First-principles data

orthorhombic ZnCrO₄ (space group Cmcm) / r2SCAN / average LO phonon energy: 52 meV / high-frequency relative permittivity used in polaron modelling: 4.43 / static relative permittivity ε_s entering the polaron model: 10.1